{"formula": "Cu6Cd6Al5GeS18", "sg": "Pm, No. 6", "xc": "r2SCANh", "total spin moment per formula unit [μB]": 0.00}
{"formula": "TaVO5", "sg": "Pnma, No. 62", "xc": "PBE+U", "total spin moment per formula unit [μB]": 0.00}
{"formula": "VMoC", "sg": "P21/c, No. 14", "xc": "r2SCAN", "total spin moment per formula unit [μB]": 0.00}
{"formula": "TiNb2B", "sg": "Cmcm, No. 63", "xc": "r2SCAN", "total spin moment per formula unit [μB]": 0.00}
{"formula": "Cs2RhF6", "sg": "P-3m1, No. 164", "xc": "r2SCAN", "remark": "another spin order may be lower", "total spin moment per formula unit [μB]": 1.00}
{"formula": "Co8Sn", "sg": "I4/mmm, No. 139", "xc": "r2SCAN+rVV10", "total spin moment per formula unit [μB]": 14.14}
{"formula": "CoNi5O6", "sg": "P-3m1, No. 164", "xc": "HSE06", "remark": "another spin order may be lower", "total spin moment per formula unit [μB]": 1.00}
{"formula": "CuGa2AsS2", "sg": "I-4m2, No. 119", "xc": "r2SCAN+rVV10", "total spin moment per formula unit [μB]": 0.00}